Formula & Space group & Theory & Result \\
\hline
Mn$_{3}$Sn & Pmmn, #59 & DFT-r2SCAN & cell volume V (Z = 2) 129.8 Å³; volume per atom 16.23 Å³ \\
Ce4ZrO10 & R-3m & r2SCAN+rVV10 & unit cell volume (hexagonal axes) 576.5 Å³; number of atoms in the cell 45 \\
In5N2PSb2 & Imm2 & DFT-r2SCAN & unit cell volume (20 atoms) 479.5 Å³ \\
K$_{2}$HgF$_{5}$ & P4/mmm, #123 & PET-MAD-S 1.6 (machine-learned potential) & unit-cell volume 155.2 Å³; number of formula units Z 1 \\
Mg32WPt16Sn15 & Fmm2 & DFT-r2SCAN & unit cell volume (Z = 4) 4977 Å³; volume per atom 19.44 Å³ \\
TlLaCd$_{3}$Se$_{5}$ & P3m1, #156 & r2SCAN+rVV10 & unit cell volume (20 atoms) 594.6 Å³ \\
SnGe3Si6 & Imm2 & GFN1-xTB (tight binding) & unit cell volume 469.5 Å³; number of formula units Z 2 \\
Cu$_{2}$GaBS$_{4}$ & I$\bar{4}$, #82 & PBEsol+D3(BJ) & volume of the unit cell 248.3 Å³; number of formula units Z 2; volume per atom 15.52 Å³ \\
Bi$_{2}$PTe$_{3}$IBr$_{2}$ & P31m, #157 & rev-vdW-DF2 & cell volume V 915.0 Å³; number of formula units Z 3 \\
SnSi$_{2}$O$_{6}$ & C2, #5 & SevenNet-l3i5 (machine-learned potential) & volume of the unit cell 265.9 Å³; number of atoms in the cell 18 \\
Rb$_{2}$Cu$_{2}$TiS$_{4}$ & P4$_{2}$/mcm, #132 & PBE+D3 & volume of the conventional unit cell 401.2 Å³; number of formula units Z 2; volume per atom 22.29 Å³ \\
NiIn2S4 & Imma & r2SCAN+rVV10 & unit cell volume (28 atoms) 579.0 Å³ \\
MgAl2S4 & Pc & DFT-PBEsol & unit cell volume 304.2 Å³; number of atoms in the cell 14 \\
BiSbO$_{3}$ & P4$_{1}$, #76 & DFT-r2SCAN & volume of the conventional unit cell 321.4 Å³; number of formula units Z 4 \\
ScGa$_{2}$N$_{3}$ & Imm2, #44 & DFT-PBEsol & cell volume V (Z = 2) 147.6 Å³; volume per atom 12.30 Å³ \\
CdSe & I4/m, #87 & CAM-B3LYP & volume of the unit cell (Z = 8) 553.5 Å³ \\
La$_{2}$In$_{2}$Ge & Cmcm, #63 & DFT-PBEsol & cell volume V (20 atoms) 553.5 Å³; volume per atom 27.68 Å³ \\
rock-salt NaBr & Fm-3m & PET-OMAD-S (machine-learned potential) & cell volume V (Z = 4) 208.9 Å³ \\
SrCdO2 & R-3m & DFT-PBEsol & unit cell volume (hexagonal axes) 174.9 Å³; number of atoms in the cell 12 \\
SrTeO4 & Pbcn & DFT-HSE06 & cell volume V 369.8 Å³; number of formula units Z 4; volume per atom 15.41 Å³ \\
Fe$_{5}$Li & P4/mmm, #123 & HSEsol & unit-cell volume (Z = 1) 76.15 Å³ \\
RbScTe$_{2}$ & P6$_{3}$/mmc, #194 & DFT-PBEsol & volume of the conventional unit cell (Z = 2) 262.9 Å³ \\
ScNbTe$_{4}$ & P$\bar{6}$m2, #187 & DFT (LDA) & cell volume V 158.8 Å³; number of atoms in the cell 6 \\
Ti$_{3}$Se$_{4}$Te$_{2}$ & P3m1, #156 & HSE06+D3(BJ) & cell volume V 195.2 Å³; number of atoms in the cell 9; volume per atom 21.69 Å³ \\
TiMoRu$_{2}$ & P4/mmm, #123 & AM05 & unit-cell volume 56.75 Å³; number of formula units Z 1 \\
VTaNbC$_{3}$ & Imm2, #44 & PET-OMat-S (machine-learned potential) & unit cell volume 127.9 Å³; number of formula units Z 2; volume per atom 10.66 Å³ \\
YMn2In & R3m & MACE-MPA-0 (machine-learned potential) & volume of the conventional unit cell (hexagonal axes, Z = 3) 241.5 Å³ \\
diamond (C) & - & optB88-vdW & cell volume V 45.90 Å³; number of atoms in the cell 8 \\
BaSrRuO$_{4}$ & I4mm, #107 & DFT-r2SCAN & volume of the conventional unit cell (Z = 2) 203.3 Å³ \\
AuS2I & C2221 & PET-OMat-S+D3(BJ) (machine-learned potential) & unit cell volume 449.8 Å³; number of atoms in the cell 16 \\
AgCuIn$_{2}$S$_{2}$Te$_{2}$ & C2, #5 & DFT (LDA) & unit-cell volume 411.0 Å³; number of formula units Z 2; volume per atom 25.69 Å³ \\
Ba2Mg4BiAs3 & Cm & PET-OMAD-S (machine-learned potential) & cell volume V (20 atoms) 563.6 Å³ \\